DFT results

defect stannite zinc thiogallate
functional: rev-vdW-DF2
volume of the conventional unit cell: 289.2 Å³
number of formula units Z: 2

Sr2SSe (P4/mmm, #123)
functional: LDA
volume of the conventional unit cell (4 atoms): 109.3 Å³
volume per atom: 27.33 Å³

GeSiO4 (P21212)
functional: PET-OMat-S (machine-learned potential)
volume of the conventional unit cell: 104.2 Å³
number of atoms in the cell: 12
volume per atom: 8.686 Å³

Au2CaBa (P4/mmm, #123)
functional: MS-B86bl
volume of the conventional unit cell: 112.2 Å³
number of atoms in the cell: 4

AlAu5 (P-62m, #189)
functional: r2SCAN+SOC
volume of the conventional unit cell: 101.2 Å³
number of formula units Z: 1
volume per atom: 16.87 Å³

TaRuAgO5 (P2/m, #10)
functional: r²SCAN
volume of the conventional unit cell (16 atoms): 207.0 Å³

BaNdMn2O5 (P4/mmm)
functional: r2SCAN+U
volume of the conventional unit cell (9 atoms): 122.2 Å³

Al2GaZn2 (P-3m1, #164)
functional: SevenNet-l3i5 (machine-learned potential)
volume of the conventional unit cell: 89.33 Å³
number of atoms in the cell: 5

Cd6Te5Se (Cm, #8)
functional: GGA-PBEsol
volume of the conventional unit cell: 796.4 Å³
number of atoms in the cell: 24

WGe2 (tungsten digermanide) (I4/mmm, #139)
functional: r²SCAN
volume of the conventional unit cell: 90.39 Å³
number of formula units Z: 2

SnSi2 (C2/m, #12)
functional: GFN1-xTB (tight binding)
volume of the conventional unit cell: 298.3 Å³
number of formula units Z: 4

2-manganese tetraphosphide
functional: SevenNet-l3i5 (machine-learned potential)
volume of the conventional unit cell: 144.9 Å³
number of formula units Z: 2

zircon-type hafnium silicate
functional: GGA-PBE
volume of the conventional unit cell (24 atoms): 267.4 Å³

CuNiIr (I4mm, #107)
functional: AM05
volume of the conventional unit cell (Z = 2): 72.23 Å³
volume per atom: 12.04 Å³

Ta3TiW2C3 (P3m1)
functional: HSE
volume of the conventional unit cell: 117.5 Å³
number of atoms in the cell: 9

Ti4N3O (Cmmm, #65)
functional: MACE-MPA-0 (machine-learned potential)
volume of the conventional unit cell (Z = 2): 155.1 Å³